Sc3Sr3Sb4 (C2/m, #12) was studied in DFT-r2SCAN (remark: the magnetic order is undecided), where its magnetic moment equals 0.99 μB/formula unit. Within DFT (LDA), C15 Co2Lu is found to have a magnetic moment of 1.67 μB/formula unit. Within DFT-r2SCAN, HfSr2O4 (P42/ncm, #138) is found to have a magnetic moment of 0.00 μB/formula unit. Within AM05, gupeiite (Fe3Si) is found to have a magnetic moment of 4.90 μB/formula unit. Within DFT-r2SCAN, NaPO3 (P21/c, #14) is found to have a magnetic moment of 0.00 μB/formula unit. InCu2Ce (Fm-3m, #225) was studied in DFT-PBE, where its magnetic moment equals 0.00 μB/formula unit. FeSrSbO5 (Pbam, #55) was studied in r2SCAN+U, where its magnetic moment equals 0.00 μB/formula unit. MoPbO4 (I41/amd, #141) was studied in r2SCAN+rVV10, where its magnetic moment equals 0.00 μB/formula unit. Within r2SCAN+D4, orthorhombic Ag2SO4 (Fddd) is found to have a magnetic moment of 0.00 μB/formula unit. MgBe4Se2S3 (Imm2) was studied in r2SCAN+rVV10, where its magnetic moment equals 0.00 μB/formula unit. Within r2SCAN+U, CrAgLi2F8 (Cmmm, #65) is found to have a magnetic moment of 0.00 μB/formula unit. Within HSE06+D3, LaTeCl (P4/nmm, #129) is found to have a magnetic moment of 0.00 μB/formula unit.